Formula & Symmetry & Functional & Total spin moment [μB per formula unit] \\
\hline
NiBBi & C2/c & r²SCAN+rVV10 & 0.00 \\